crystal & symmetry & functional & remark & result \\
\hline
tetragonal Ag5ZnF8 & I-4 & r²SCAN & - & cell volume V 364.3 Å³; number of formula units Z 2 \\
NbMn2S6 & C2/m & rVV10 & - & unit-cell volume 336.0 Å³; number of formula units Z 2 \\
Sr2SnTiO6 & I4/m & GGA-PBEsol & - & unit cell volume (Z = 2) 250.5 Å³ \\
Sc3CAs & Cmcm & HSE & - & unit cell volume 345.4 Å³; number of formula units Z 4; volume per atom 17.27 Å³ \\
orthorhombic MgCdZnTe3 & Imm2 & r²SCAN & - & unit-cell volume (12 atoms) 389.5 Å³ \\
triclinic Ge4Se5O3 & P1 & r²SCAN & - & conventional cell volume (Z = 1) 280.9 Å³ \\
Pt2Si & I4/mmm & CHGNet 0.3.0 (machine-learned potential) & doubtful & volume of the conventional unit cell 94.50 Å³; number of atoms in the cell 6; volume per atom 15.75 Å³ \\
trigonal Rb2PtC2 & P-3m1 & GGA-PBE & - & volume of the conventional unit cell 135.5 Å³; number of formula units Z 1 \\
tetragonal PtAl2 & P4/mmm & GGA-PBE & - & volume of the conventional unit cell (3 atoms) 53.47 Å³ \\
tetragonal TiPd2 & I4/mmm & GGA-PBEsol & - & volume of the unit cell (Z = 2) 89.38 Å³ \\
SbH3 & Ama2 & vdW-DF3-opt2 & - & conventional cell volume 283.8 Å³; number of formula units Z 4 \\
KLiO2 & P63/mmc & MACE-MPA-0+D3(BJ) (machine-learned potential) & - & unit cell volume (8 atoms) 105.8 Å³ \\